Calculated properties

barium lead hafnium oxide Ba2PbHfO6 (P4/mmm) by DFT (PBEsol) => unit cell volume (10 atoms) 149.8 Å³, volume per atom 14.98 Å³
Si7C (P-43m) by MEAM (force field) => unit cell volume 140.7 Å³, number of formula units Z 1
manganese fluoride MnF3 (P2_12_12_1) by r2SCAN+U+rVV10 => cell volume (Z = 4) 191.0 Å³
In8N3As4Bi (P3m1) by PET-OMAD-S (machine-learned potential) => cell volume (16 atoms) 382.7 Å³